Simulation summary

C22H22MnN8O6S2 [P-1]
functional: r²SCAN+SOC
spin magnetization: 0.09 T